r2SCAN predicts that CsKNaH3 [P2_1/m, monoclinic] has an electron occupation of the 5p subshell per cesium atom of 6.0, an occupied Cs 5p band center relative to the valence band maximum of -8.35 eV, an electron occupation of the 3p subshell per potassium atom of 6.0, an occupied K 3p band center relative to the valence band maximum of -13.25 eV, an electron occupation of the 1s subshell per hydrogen atom of 1.6 and an occupied H 1s band center relative to the valence band maximum of -0.76 eV.
r²SCAN+rVV10 gives Bi3GaSe6 [C2/m] a cell volume per atom of 29 Å3/atom.
PBEsol predicts that VMn3Sn2C2 [P3m1] (remark: without LO-TO splitting) has a highest phonon wavenumber at q = 0 (without LO–TO splitting) of 658 cm⁻¹.
r²SCAN+rVV10 shifted to the HSE06 gap gives Cs2PdI3Br [Amm2, orthorhombic] a zero-frequency electronic refractive index of 1.90, an ε_inf of 3.59, an index of refraction at 589 nm of 2.01, a long-wavelength Δn of 0.299, a Δn(589 nm) of 0.431 and a threshold energy for direct absorption of 1 per micrometer of 2.78 eV.
r²SCAN+rVV10 gives AgAlGeSe4 [I-4, tetragonal] (at a temperature of 600 K) a phonon thermal conductivity in the a direction inside one 100 nm grain of 0.64 W/m·K, a κ_L ∥ b (within one 100 nm grain) of 0.64 W/m·K and a lattice contribution to the thermal conductivity along c within one grain of size 100 nm of 0.72 W/m·K.
r2SCAN predicts that post-perovskite CaRuO3 has a root mean square displacement (RMSD) of Ca along the crystallographic a axis at 298 K of 0.065 Å, an rms displacement of Ca along the b axis at 298 K of 0.074 Å, an rms vibrational amplitude of calcium in the c direction at 298 K of 0.080 Å, a root mean square displacement (RMSD) of Ru along the crystallographic a axis at 298 K of 0.049 Å, an rms displacement of Ru along the b axis at 298 K of 0.054 Å and an rms vibrational amplitude of ruthenium in the c direction at 298 K of 0.052 Å.
r²SCAN+U predicts that triclinic NiV2O6 has an elastic stiffness C24 of -2.0 GPa, an elastic stiffness C25 of 2.7 GPa, an elastic stiffness C26 of -15.8 GPa, an elastic stiffness C34 of 4.5 GPa, an elastic stiffness C35 of -13.1 GPa and an elastic stiffness C36 of -26.2 GPa.
r2SCAN gives Hf6C5(010) surface [C2/m, monoclinic] (terminated by a half-occupied layer of Hf2C, with Hf2C2 beneath) a surface energy per unit area of 2.7 J/m2.
HSE06+SOC predicts that Zr3Ni4Ge4 [Immm, orthorhombic] has a σ_aa/τ at zero doping and T = 300 K of 160 ×10¹⁸ per Ω m s, a σ_aa/τ at zero doping and T = 600 K of 170 ×10¹⁸ per Ω m s, a σ_aa/τ at zero doping and T = 900 K of 180 ×10¹⁸ per Ω m s, a relaxation-time-normalized electrical conductivity of the undoped crystal parallel to the b axis at room temperature of 97 ×10¹⁸ per Ω m s, a relaxation-time-normalized electrical conductivity of the undoped crystal parallel to the b axis at 600 K of 110 ×10¹⁸ per Ω m s and a relaxation-time-normalized electrical conductivity of the undoped crystal parallel to the b axis at 900 K of 130 ×10¹⁸ per Ω m s.
r2SCAN predicts that Li3Al2 [R-3m, rhombohedral] has a spectral reflectance R(λ) at 450 nm of 58 %, a spectral reflectance R(λ) at 550 nm of 56 %, a spectral reflectance R(λ) at 633 nm of 50 % and a spectral reflectance R(λ) at 650 nm of 48 %.
r2SCAN gives Y2Au3Si [Fmmm, orthorhombic] a V_zz(Si) of 1.24 ×10²¹ V/m² and an electric field gradient asymmetry η at the silicon nucleus of 0.17.
r²SCAN+SOC predicts that CaAgP3O9 [P-1, triclinic] has a VB spin splitting of 0.00 meV, a VB spin-splitting coefficient α of 0.00 eV Å, a conduction-band spin splitting of 0.00 meV and a linear spin-splitting coefficient of the conduction band of 0.00 eV Å.